Calculated properties

Task: estimate the r²SCAN result for Sc3GeS2 in Immm, orthorhombic.
Answer: a-axis resistivity at 300 K 20 uOhm cm, b-axis resistivity at 300 K 17 uOhm cm and electrical resistivity along the c axis at 300 K 19 uOhm cm

Task: estimate the PBEsol + SOC result for C14 Laves phase Re2Zr.
Answer: a-axis resistivity at 300 K 94 uOhm cm and electrical resistivity along the c axis at 300 K 89 uOhm cm

Q: What does r²SCAN give for BaNiZn2 in Cmcm?
A: The a-axis resistivity at 300 K is 21 uOhm cm, the b-axis resistivity at 300 K is 66 uOhm cm and the electrical resistivity along the c axis at 300 K is 26 uOhm cm.

Q: What does r²SCAN give for Sn5Y2 in Pmmn, orthorhombic?
A: The a-axis resistivity at 300 K is 17 uOhm cm, the b-axis resistivity at 300 K is 22 uOhm cm and the electrical resistivity along the c axis at 300 K is 82 uOhm cm.